Simulation summary

Task: estimate the r2SCAN+rVV10 result for cubic rubidium hexaiodostannate(IV).
Answer: unit cell volume (Z = 4) 1524 Å³

Task: estimate the r2SCAN result for Pb2O3 (Pcc2, No. 27).
Answer: unit cell volume 199.0 Å³ and number of atoms in the cell 10

Task: estimate the LDA result for scheelite-type calcium molybdenum oxide.
Answer: unit cell volume 293.1 Å³ and number of atoms in the cell 24

Q: What does r2SCAN+U give for Ba2V2Te2O11 (P21/m)?
A: The unit cell volume is 555.9 Å³ and the number of atoms in the cell is 34.

Task: estimate the r2SCAN result for antiferroelectric sodium cyanide.
Answer: unit cell volume 93.70 Å³ and number of formula units Z 2

Q: What does SevenNet-l3i5+D3(BJ) (machine-learned potential) give for ZnCdMgO3 (R3m, No. 160)?
A: The unit cell volume (hexagonal axes) is 242.8 Å³ and the number of formula units Z is 3.

Q: What does vdW-DF2 give for half-Heusler TiCoSb (F-43m)?
A: The unit cell volume is 219.6 Å³, the number of atoms in the cell is 12 and the volume per atom is 18.30 Å³.

Q: What does r2SCAN give for Ga5CoHo (P4/mmm, No. 123)?
A: The unit cell volume (7 atoms) is 117.2 Å³.

Task: estimate the r2SCAN result for AgAu3Pt5Pd2 (Cm, No. 8).
Answer: unit cell volume (22 atoms) 351.6 Å³

Task: estimate the MACE-MPA-0 (machine-learned potential) result for LuGa3 (Pm-3m).
Answer: unit cell volume 74.56 Å³, number of atoms in the cell 4 and volume per atom 18.64 Å³

Task: estimate the PBE result for GdNaCs4Te4 (I-4, No. 82).
Answer: unit cell volume 1109 Å³ and number of atoms in the cell 20

Q: What does r2SCAN+D3(BJ) give for Ca3SbBr2Cl (P4/mmm, No. 123)?
A: The unit cell volume (7 atoms) is 217.4 Å³.

Q: What does r2SCAN give for AuMgCa2 (P4/mmm, No. 123)?
A: The unit cell volume (Z = 1) is 109.2 Å³ and the volume per atom is 27.29 Å³.

Task: estimate the SOGGA result for Rh4Ba2Ge2AsP (Amm2, No. 38).
Answer: unit cell volume 403.6 Å³, number of atoms in the cell 20 and volume per atom 20.18 Å³

Q: What does r2SCAN+rVV10 give for Rh2Se3 (R-3m, No. 166)?
A: The unit cell volume (hexagonal axes, Z = 3) is 280.4 Å³.

Q: What does PET-OMAD-S (machine-learned potential) give for WSnO5 (Pm, No. 6)?
A: The unit cell volume (Z = 1) is 95.48 Å³ and the volume per atom is 13.64 Å³.

Task: estimate the LDA result for Sn3C5 (P-43m).
Answer: unit cell volume 98.64 Å³, number of atoms in the cell 8 and volume per atom 12.33 Å³

Q: What does PBEsol give for Sc6BSnSi (P-6, No. 174)?
A: The unit cell volume is 174.9 Å³ and the number of atoms in the cell is 9.

Task: estimate the HSE06 result for Cu3Al (R-3m).
Answer: unit cell volume (hexagonal axes) 154.1 Å³ and number of formula units Z 3

Task: estimate the MACE-MPA-0+D3(BJ) (machine-learned potential) result for Na2Sb2Te3Se (Pm, No. 6).
Answer: unit cell volume 230.9 Å³, number of formula units Z 1 and volume per atom 28.87 Å³

Task: estimate the PBEsol result for Na2LiNi3O6 (P-1).
Answer: unit cell volume 112.0 Å³ and number of atoms in the cell 12

Task: estimate the r2SCAN+rVV10 result for Be2SrN2 (I4/mcm, No. 140).
Answer: unit cell volume 234.8 Å³ and number of atoms in the cell 20

Q: What does r2SCAN+rVV10 give for Cd2SbAs (P21/c)?
A: The unit cell volume is 419.2 Å³, the number of formula units Z is 4 and the volume per atom is 26.20 Å³.

Q: What does MACE-MPA-0 (machine-learned potential) give for ZnCdMgS3 (P3m1, No. 156)?
A: The unit cell volume (Z = 1) is 139.2 Å³.

Q: What does MACE-MPA-0 (machine-learned potential) give for Sn2Ge3C3 (P3m1, No. 156)?
A: The unit cell volume (Z = 1) is 138.7 Å³ and the volume per atom is 17.33 Å³.

Task: estimate the PBEsol+D3(BJ)-ATM result for Al2In2SbAs3 (P-4m2, No. 115).
Answer: unit cell volume 208.3 Å³ and number of formula units Z 1

Q: What does PET-OMat-S (machine-learned potential) give for Zr5C2N3 (R-3m, No. 166)?
A: The unit cell volume (hexagonal axes) is 375.8 Å³, the number of formula units Z is 3 and the volume per atom is 12.53 Å³.

Task: estimate the r2SCAN+rVV10 result for SOF2 (Cm).
Answer: unit cell volume 127.6 Å³, number of formula units Z 2 and volume per atom 15.95 Å³

Q: What does r2SCAN+D3(BJ) give for SnZrTe4 (Cmc21, No. 36)?
A: The unit cell volume (24 atoms) is 765.9 Å³.

Q: What does r2SCAN give for Heusler PbPd2Dy?
A: The unit cell volume is 318.7 Å³ and the number of formula units Z is 4.

Task: estimate the r2SCAN result for InMg2Y (P4/mmm, No. 123).
Answer: unit cell volume (4 atoms) 97.36 Å³

Q: What does SCAN give for Li5PO (P4/mmm)?
A: The unit cell volume (Z = 1) is 77.12 Å³ and the volume per atom is 11.02 Å³.